Simulation summary

Formula, Symmetry, Functional, Result
orthorhombic ZrSb, Cmcm, r²SCAN, saturation magnetization 0.029 T; P(EF) -28 %
Pb2CoPuO6, C2/m, r²SCAN+U, saturation magnetization 0.42 T
cubic TiNb₃, Fm3̄m, r²SCAN, saturation magnetization 0.21 T; P(EF) -2 %
trigonal Pd₇Pt₄Cu, P3̄m1, r²SCAN, saturation magnetization 0.19 T; P(EF) -29 %
monoclinic RbCdNpTe₃, P2₁/m, r²SCAN+rVV10, saturation magnetization 0.21 T
Ca3YCo8P8, P4/mmm, r²SCAN, saturation magnetization 0.25 T; P(EF) 14 %
Na3U3SnS8, R-3m, r²SCAN, saturation magnetization 0.22 T; P(EF) 100 %
tetragonal LiNpN₂, I4₁/amd, r²SCAN, saturation magnetization 0.45 T; P(EF) 100 %
monoclinic Pd₈PtCu₂, C2/m, r²SCAN, saturation magnetization 0.11 T; P(EF) -11 %